DFT results

## zirconium cobalt (Pnma)
r2SCAN results
unit cell volume (Z = 4): 130.2 Å³

## NaLaTa2O7 (I-4m2)
r2SCAN results
unit cell volume (22 atoms): 323.2 Å³
volume per atom: 14.69 Å³

## stannic sulfide (P42/nmc)
vdW-DF3-opt2 results
unit cell volume: 153.3 Å³
number of atoms in the cell: 6

## In3AlSbAs3 (Cm)
PBE0 results
unit cell volume (16 atoms): 454.4 Å³
volume per atom: 28.40 Å³

## SmMgScO4 (Pnma)
r2SCAN results
unit cell volume (Z = 4): 327.0 Å³
volume per atom: 11.68 Å³

## AuAg2 (C2/m)
MACE-MPA-0 (machine-learned potential) results
unit cell volume: 107.9 Å³
number of formula units Z: 2

## CuAl3As2Se2 (P-4m2)
r2SCAN results
unit cell volume: 177.8 Å³
number of atoms in the cell: 8
volume per atom: 22.23 Å³

## cubic SrSnO3 (Pm-3m)
LDA results
unit cell volume (5 atoms): 66.08 Å³
volume per atom: 13.22 Å³

## Mg3Zn2O5 (R-3m)
PET-MAD-S 1.6 (machine-learned potential) results
unit cell volume (hexagonal axes, 30 atoms): 284.0 Å³

## KNaBaO2 (P-3m1)
r2SCAN+rVV10 results
unit cell volume (Z = 2): 188.0 Å³

## Ta2CN (P3m1)
PET-OMat-S (machine-learned potential) results
unit cell volume: 54.82 Å³
number of formula units Z: 1

## BaAu2 (P6/mmm)
SOGGA11 results
unit cell volume: 87.88 Å³
number of formula units Z: 1
volume per atom: 29.29 Å³

## SiC (P-6m2)
PET-OMat-S (machine-learned potential) results
unit cell volume (2 atoms): 18.29 Å³
volume per atom: 9.147 Å³

## K4IrO5 (I4)
r2SCAN results
unit cell volume (20 atoms): 347.6 Å³

## HfTiAsSb (P63mc)
r2SCAN results
unit cell volume: 168.5 Å³
number of formula units Z: 2

## LiNiF3 (R-3c)
r2SCAN results
unit cell volume (hexagonal axes): 309.3 Å³
number of atoms in the cell: 30
volume per atom: 10.31 Å³